First-principles data

* La2O3 (R-3c): PET-MAD-S 1.6 (machine-learned potential) E − E(P-3m1) 41.40 meV/atom